Computed values

- monoclinic AgAuCl4 (silver gold chloride) (C2/c, #15): r2SCAN+rVV10 unit cell volume (Z = 4) 575.5 Å³, volume per atom 23.98 Å³
- tetragonal Y3Bi4O8Cl5 (P4mm, #99): r2SCAN+rVV10 unit cell volume 341.6 Å³, number of formula units Z 1, volume per atom 17.08 Å³
- rock-salt SnSe: DFT-LDA unit cell volume (8 atoms) 205.3 Å³, volume per atom 25.67 Å³
- MoSiGe (Cmmm): PET-OMat-S (machine-learned potential) unit cell volume (12 atoms) 173.3 Å³, volume per atom 14.44 Å³